{"formula": "LiTa2Ru3", "sg": "P4/mmm", "xc": "r2SCAN", "cell volume V (6 atoms) [Å³]": 87.96}
{"formula": "ZnTlGaSe2Te2", "sg": "C2", "xc": "PBEsol", "cell volume V (Z = 2) [Å³]": 404.5, "volume per atom [Å³]": 28.89}
{"formula": "TaMoFeCoSi2", "sg": "Pmn2_1", "xc": "r2SCAN+rVV10", "cell volume V [Å³]": 152.5, "number of formula units Z": 2, "volume per atom [Å³]": 12.71}
{"formula": "matlockite-type BaFCl", "sg": "P4/nmm", "xc": "PBEsol", "cell volume V (Z = 2) [Å³]": 136.5}